{"formula": "YMgScS4", "sg": "Imma", "xc": "r²SCAN", "cell volume [Å³]": 647.9, "number of formula units Z": 4}
{"formula": "Pt5AgSi", "sg": "P4/mmm", "xc": "r²SCAN", "cell volume (Z = 1) [Å³]": 109.4}